Simulation summary

1. Al8 Mg1 Ni4 (space group I4/mmm): r²SCAN dNN(Ni–Al) 2.47 Å, dNN(Mg–Al) 2.87 Å
2. La2Ni3As (space group Fmmm): r²SCAN Ni–Ni nearest-neighbor distance 2.35 Å, dNN(Ni–As) 2.38 Å, dNN(La–Ni) 3.07 Å
3. Ga2 Nb2 Ta1 (space group P4/mbm): r²SCAN Ga–Ga nearest-neighbor distance 2.45 Å, dNN(Nb–Ga) 2.61 Å, dNN(Ta–Ga) 2.72 Å
4. Al2 Fe1 Ir2 Mn1 V2 (space group P-4m2): r²SCAN dNN(Fe–Al) 2.55 Å, dNN(Ir–Al) 2.55 Å, dNN(V–Ir) 2.55 Å, dNN(V–Mn) 2.55 Å
5. Na3Mg2P5O16 (space group P2/c): r²SCAN dNN(P–O) 1.49 Å, dNN(Mg–O) 2.03 Å, dNN(Na–O) 2.32 Å
6. C9H9BrO3 (space group P2_1): r²SCAN+rVV10 dNN(H–O) 1.00 Å, dNN(C–H) 1.08 Å, dNN(C–O) 1.23 Å, C–C nearest-neighbor distance 1.38 Å, dNN(C–Br) 1.90 Å
7. Y3Mg4Pd4 (space group Immm): r²SCAN dNN(Mg–Pd) 2.65 Å, dNN(Y–Pd) 2.96 Å
8. V6CoAs (space group Pm-3): r²SCAN V–V nearest-neighbor distance 2.29 Å, dNN(V–Co) 2.60 Å, dNN(V–As) 2.63 Å
9. Fe4RhPt (space group Cmmm): r²SCAN Fe–Fe nearest-neighbor distance 2.49 Å, dNN(Fe–Pt) 2.61 Å, dNN(Fe–Rh) 2.61 Å
10. Cl8 Ge2 Mn1 Tl1 (space group P-1): r²SCAN+U+rVV10 dNN(Ge–Cl) 2.26 Å, dNN(Mn–Cl) 2.27 Å, dNN(Tl–Cl) 3.26 Å
11. CaEuAuN (space group Cmcm): r²SCAN dNN(Ca–N) 2.44 Å, dNN(Eu–N) 2.45 Å, Au–Au nearest-neighbor distance 2.96 Å
12. Eu2CdZn (space group P4/mmm): r²SCAN dNN(Eu–Zn) 3.24 Å, dNN(Eu–Cd) 3.37 Å
13. CsAlO2 (space group Fd-3m): r²SCAN dNN(Al–O) 1.76 Å, dNN(Cs–O) 3.37 Å
14. Cl1 F1 Fe1 (space group P4_2/mmc): r²SCAN+U dNN(Fe–F) 1.93 Å, dNN(Fe–Cl) 2.58 Å
15. Ca1 Pd4 Y1 (space group F-43m): r²SCAN Pd–Pd nearest-neighbor distance 2.71 Å, dNN(Ca–Pd) 3.17 Å, dNN(Y–Pd) 3.17 Å
16. Cs3 F6 K2 Tl1 (space group C2/m): r²SCAN dNN(K–F) 2.71 Å, dNN(Tl–F) 2.79 Å, dNN(Cs–F) 2.93 Å